DFT results

Task: estimate the optB88-vdW result for NbWSSe3 (space group P3m1).
Answer: unit cell volume 126.9 Å³ and number of atoms in the cell 6

Task: estimate the DFT (LDA) result for TiNbCr4 (space group F-43m).
Answer: unit cell volume 308.8 Å³ and number of atoms in the cell 24

Q: What does DFT-PBE give for Li2B2Se5 (space group Cmcm)?
A: The conventional cell volume (36 atoms) is 876.2 Å³ and the volume per atom is 24.34 Å³.

Q: What does MACE-MPA-0 (machine-learned potential) give for K5ClI4 (space group Immm)?
A: The unit cell volume is 865.9 Å³ and the number of formula units Z is 2.

Q: What does DFT-r2SCAN give for CuAlSe2 (space group Pmn21)?
A: The volume of the unit cell (8 atoms) is 174.5 Å³.

Task: estimate the DFT-PBEsol result for perovskite TlMnF3 (remark: not the ground state).
Answer: unit cell volume (Z = 1) 75.91 Å³ and volume per atom 15.18 Å³

Task: estimate the SCAN result for L21 TiCu2In.
Answer: cell volume 234.9 Å³ and number of formula units Z 4

Q: What does r²SCAN+rVV10 give for Zr2As4O13F2 (space group C2)?
A: The cell volume is 667.0 Å³ and the number of atoms in the cell is 42.

Task: estimate the DFT-PBEsol result for fcc Pd.
Answer: unit cell volume (4 atoms) 58.17 Å³

Task: estimate the DFT-PBEsol result for BaZnO2 (space group Cmcm).
Answer: unit cell volume (Z = 4) 244.3 Å³

Task: estimate the r²SCAN+rVV10 result for AsN4S4F5 (space group P21/m).
Answer: cell volume 429.5 Å³ and number of atoms in the cell 28

Q: What does DFT-PBEsol give for TiTa2B4 (space group Immm)?
A: The unit cell volume (14 atoms) is 139.4 Å³ and the volume per atom is 9.959 Å³.

Task: estimate the r²SCAN+rVV10 result for Cs2Ag7Cd8 (space group P-3).
Answer: unit cell volume 478.2 Å³, number of atoms in the cell 17 and volume per atom 28.13 Å³

Task: estimate the DFT (LDA) result for SrHgSi (space group P63/mmc).
Answer: cell volume 146.7 Å³ and number of formula units Z 2

Task: estimate the DFT-r2SCAN result for ZrGa2Al6 (space group C2/m).
Answer: cell volume V (18 atoms) 304.6 Å³

Task: estimate the DFT-r2SCAN result for Mg2CdS3 (space group I4/mmm).
Answer: conventional cell volume 223.0 Å³ and number of formula units Z 2

Q: What does PET-MAD-S 1.6 (machine-learned potential) give for Pb4SnSe5 (space group I4/mmm)?
A: The unit cell volume is 583.5 Å³ and the number of atoms in the cell is 20.

Q: What does PET-OMat-S (machine-learned potential) give for BaLi4P2 (space group R-3m)?
A: The unit-cell volume (hexagonal axes) is 405.5 Å³ and the number of atoms in the cell is 21.

Q: What does RPBE give for GdRu2 (space group P63/mmc)?
A: The cell volume V is 221.6 Å³ and the number of atoms in the cell is 12.

Task: estimate the PET-OMat-S (machine-learned potential) result for Cd2Ta3 (space group P4/mbm).
Answer: unit cell volume 193.2 Å³, number of atoms in the cell 10 and volume per atom 19.32 Å³

Q: What does DFT-r2SCAN give for Hf4MoWSi4 (space group P4/m)?
A: The conventional cell volume is 165.5 Å³, the number of atoms in the cell is 10 and the volume per atom is 16.55 Å³.

Q: What does DFT-r2SCAN give for Hf2Zr2Pd (space group C2/m)?
A: The cell volume V is 207.4 Å³, the number of formula units Z is 2 and the volume per atom is 20.74 Å³.

Task: estimate the DFT-r2SCAN result for HfNb2TaC4 (space group R3m).
Answer: volume of the conventional unit cell (hexagonal axes) 275.7 Å³, number of formula units Z 3 and volume per atom 11.49 Å³

Task: estimate the r²SCAN+rVV10 result for B1 ZrN.
Answer: unit cell volume (Z = 4) 95.92 Å³